Calculated properties

When tetragonal TiNb$_{3}$ (P4/mmm) is calculated with DFT-PBEsol, the lowest zone-centre optic mode frequency (negative when imaginary) is 105.8 1/cm, the coefficient of linear expansion at 300 K averaged over the three principal axes is 8.217 ppm/°C, the overall Grueneisen parameter (T = 300 K) is 1.679, the Cp (300 K) is 101.00 J/(mol K) and the entropy at 298.15 K is 145.40 J/(mol K).

We ran PBEsol+DMFT on tetragonal RhCo$_{4}$ (I4/m) and found that its electronic specific-heat coefficient γ is 53.25 mJ/(mol K²).

When monoclinic GaNb$_{2}$Te$_{4}$ (C2/m) is calculated with r2SCAN+rVV10, the E_above_hull is 118 meV per atom, the cohesive energy E$_{c}$ is 4.24 eV atom⁻¹, the electronic density of states at the Fermi level N(E$_{F}$) is 0.37 per eV per atom, the band value of the electronic specific heat coefficient is 6.16 mJ/(mol K²), the ρ is 6.94 g/cc and the formation energy per atom including spin-orbit coupling is -0.434 eV atom⁻¹.

We ran PBEsol+DMFT on B19 TiAu (Pmma) (P = 7.5 GPa) and found that its electronic specific-heat coefficient γ is 11.564 mJ/(mol K²).